When the (Ge(Si) + Ge(Si)) complex in low quartz (silica) is calculated with r²SCAN (remark: Ge_Si–Ge_Si(-2) has rearranged away from the named sites; some electrons of Ge_Si–Ge_Si(-2) may be the host's own; the host may rearrange around Ge_Si–Ge_Si(-2)), the (0/2-) level relative to the valence band maximum is 6.06 eV.

We ran r²SCAN on Mn3VP4 (space group Pm, #6) and found that its density of states at the Fermi level is 0.42 per eV per atom.

When amorphous aluminum boron silicon oxide (Al0.64B0.23Si0.13O1.565) is calculated with r2SCAN+rVV10 (remark: a learned potential made the glass), the volumetric mass density is 2.776 g cm⁻³, the Young's modulus is 117.751 GPa, the average cation CN is 4.167, the mean bond length ⟨d⟩ is 1.708 angstrom and the formation energy E_f is -3.005 eV/atom.

When Pd12Sn3Te (space group P4/mmm) is calculated with r²SCAN, the average Bader volume of Pd is 16.1 Å³, the average Bader volume of Sn is 15.6 Å³ and the average Bader volume of Te is 19.3 Å³.

When PbSnRh (space group Cmce, #64) (superlattice, 1/1 stacking) is calculated with GGA-PBEsol, the density of states N(E) averaged over approximately E_F ± 0.4 eV is 0.454 states/eV per atom.

When Pt3Hf3Sb4 (space group I-43d, #220) is calculated with r²SCAN, the formation energy from the elements is -0.8 eV/atom.

When a (10-11)-oriented surface of thallium bismuth telluride (space group R-3m, #166) (terminated by half a layer of Bi, with Te beneath, from the bulk band edges) is calculated with r2SCAN+rVV10, the surface electron affinity is 3.9 eV.

We ran r²SCAN on Zn3BeSe3Te (space group Pmm2, #25) and found that its lowest optical phonon frequency at Γ (imaginary shown as negative) is 53.06 cm^-1.

We ran r²SCAN on RuNiCeGe2 (space group P4/nmm, #129) and found that its Ni-site V_zz is -2.24 ×10²¹ V/m², its η_Q(Ni) is 0.00, its size of the Ni NMR quadrupolar coupling C_Q is 8.76 MHz, its max. NQR freq. (Ni) is 4.38 MHz, its Ru-site V_zz is 8.31 ×10²¹ V/m² and its η_Q(Ru) is 0.00.

We ran GGA-PBEsol on CaLi2OSe (space group P4/mmm, #123) and found that its lowest optical phonon frequency at Γ (imaginary shown as negative) is 52.36 cm^-1, its mean electronic dielectric constant ε_∞ is 5.036, its directionally averaged long-wavelength refractive index is 2.244 and its optical birefringence (extraordinary minus ordinary) is -0.050.

We ran r²SCAN on wolframite-type zinc tungstate and found that its 46 component of the elastic stiffness tensor in Voigt notation is -5.4 GPa.

We ran r2SCAN+rVV10 on MgRhTe (space group F-43m) and found that its formation energy from the elements is -0.6 eV/atom.

We ran MACE-MPA-0 (machine-learned potential) on antiperovskite SnBa3O and found that its formation energy from the elements is -1.4 eV/atom.

We ran HSE on a (110)-oriented surface of SnGa2Te (space group I-42d, #122) (terminated by half a layer of SnGa2Te, with SnGa2Te and SnGa2Te beneath, from the bulk band edges) and found that its surface electron affinity is 4.1 eV.

When Al5Zn12Y2 (space group R-3m, #166) is calculated with r²SCAN, the average Bader volume of Y is 16.7 Å³, the average Bader volume of Zn is 17.1 Å³ and the average Bader volume of Al is 13.3 Å³.

When cubic CaO(100) on a rhombohedral AlF3(01-12) substrate is calculated with r2SCAN+rVV10, the W_sep is 0.360 J m⁻², the minimum atom–atom distance between film and substrate is 2.39 angstrom and the interface dipole potential step ΔV is -0.0130 eV.